At the DFT-r2SCAN level, Sr2Pd4Ga3Bi (space group P-4m2) shows a cell volume per atom of 21.3 Å3/atom.